FeCo₂Pt₆ [Fmmm] / DFT (r2SCAN) / volume: 14.2 Å³ per atom